InGeSbO6 (P42nm), at 300 K
functional: DFT (r2SCAN)
median mean free path of heat-carrying phonons: 62 nm
median phonon group velocity (heat-carrying modes): 3.7 km s⁻¹
median relaxation time of heat-carrying phonons: 15 ps

NbVO4 (C2/m), at 600 K
functional: r²SCAN+U
median mean free path of heat-carrying phonons: 20 nm
median phonon group velocity (heat-carrying modes): 3.5 km s⁻¹
median relaxation time of heat-carrying phonons: 4.7 ps